Calculated properties

compound	symmetry	functional	conventional cell volume (hexagonal axes, Z = 9) [Å³]	volume per atom [Å³]
Cu3Ba	#160	DFT (r2SCAN)	826.9	22.97